{"formula": "NbIr", "sg": "P4/mmm", "xc": "PBEsol+DMFT", "electronic specific heat coefficient [mJ/(mol K²)]": 4.042}
{"formula": "trigonal W2V2STe7", "sg": "P3m1", "xc": "PBEsol+DMFT", "electronic specific heat coefficient [mJ/(mol K²)]": 39.89}
{"formula": "Ru2Hf2C3", "sg": "C2/m", "xc": "PBEsol+DMFT", "electronic specific heat coefficient [mJ/(mol K²)]": 9.324}
{"formula": "trigonal Nb2VSe4Te2", "sg": "P3m1", "xc": "PBEsol+DMFT", "electronic specific heat coefficient [mJ/(mol K²)]": 37.368}
{"formula": "orthorhombic TaCo2Pd", "sg": "Pmmn", "xc": "PBEsol+DMFT", "electronic specific heat coefficient [mJ/(mol K²)]": 23.908}
{"formula": "D019 Fe3Ge", "case": "+2.4% strain applied along the [0001] axis", "xc": "PBEsol+DMFT", "electronic specific heat coefficient [mJ/(mol K²)]": 101.84}
{"formula": "tetragonal ScZr4Co5", "sg": "P4/mmm", "case": "(101) face, film thickness 9.2 Å", "xc": "PBEsol+DMFT", "electronic specific heat coefficient [mJ/(mol K²)]": 52.36}
{"formula": "trigonal VMo2", "sg": "P-3m1", "xc": "PBEsol+DMFT", "electronic specific heat coefficient [mJ/(mol K²)]": 4.440}